Computed values

- InGa7Sb8 (F-43m): r²SCAN+rVV10 specific heat capacity at 300 K 0.243 J g⁻¹ K⁻¹
- ordered Cd0.5Zn0.5Se (Pmn2_1), temperature: 300 K: r²SCAN+rVV10 lattice contribution to the thermal conductivity 4.6 W/(m·K), isotopically pure lattice thermal conductivity 4.7 W/(m·K), lattice thermal conductivity of a polycrystal with 100 nm grains 2.7 W/(m·K), lattice component of thermal diffusivity 2.9 mm²/s, constant-volume volumetric heat capacity ρc_v 1.57 MJ/(m³ K), heat-capacity-weighted anharmonic phonon linewidth as a percentage of frequency 2.0